Computed values

Sr2Ag5Al3 (space group Ibam)
functional: DFT-r2SCAN
interband ε2 (0.5 eV): 66
interband ε2 (0.75 eV): 63
interband ε2 (1 eV): 54
interband ε2 (1.25 eV): 37
interband ε2 (1.5 eV): 25
interband ε2 (2 eV): 15

YPS$_{4}$ (yttrium thiophosphate) (space group I4$_{1}$/acd, tetragonal)
functional: DFT-r2SCAN
remark: without LO-TO splitting
top optical phonon: 601 cm-1

amorphous Sb51Ge12Se37
functional: r²SCAN with HSE06's shift
remark: a learned potential made the glass
refractive index at 1550 nm: 4.565

GdRbSiS$_{4}$ (space group Pnma, orthorhombic)
functional: r²SCAN+rVV10
volume: 25 Å³/atom

Ti$_{3}$Se$_{4}$(11$\bar{2}$0) on Cs$_{2}$Se$_{3}$(110)
functional: r²SCAN+rVV10
remark: this method failed a lab check: work of separation
work of separation: 0.50 J/m²

UCdLi$_{2}$S$_{4}$ (space group P2/m, monoclinic)
functional: DFT-r2SCAN
band centre from the valence band top (filled shells, S 3p): -3.20 eV

SrBF$_{10}$P (space group P$\bar{6}$2m, hexagonal)
functional: DFT-r2SCAN
electron mass (in the ab plane): 0.67 m_e
electron mass (along c): 0.63 m_e

ScCeRbCl$_{6}$ (space group C2/c, monoclinic)
functional: r²SCAN+U
electrons per atom (filled shells, Rb 4p): 6.0
band centre from the valence band top (filled shells, Rb 4p): -12.73 eV
electrons per atom (filled shells, Ce 5d): 1.2
band centre from the valence band top (filled shells, Ce 5d): -5.82 eV
electrons per atom (filled shells, Ce 4f): 1.4
band centre from the valence band top (filled shells, Ce 4f): -1.26 eV

AlZn$_{5}$Ag (space group C2/c, monoclinic)
functional: DFT-r2SCAN
states at the Fermi level per eV per atom of its element (Ag 4d): 0.037
states at the Fermi level per eV per atom of its element (Zn 3d): 0.007
states at the Fermi level per eV per atom of its element (Al 3p): 0.33

HfMnNaS$_{4}$ (space group Cm, monoclinic)
functional: DFT-HSE06
calculated band gap: 0.0 eV

AlPtFeMn (space group F$\bar{4}$3m, cubic)
functional: DFT-r2SCAN
calculated band gap with spin-orbit coupling: 0.00 eV

PdSrO$_{3}$ (space group P6$_{3}$/mmc, hexagonal)
functional: optB86b-vdW
remark: doubtful: it includes the strain energy of another functional's geometry
energy of formation: -1.6 eV/atom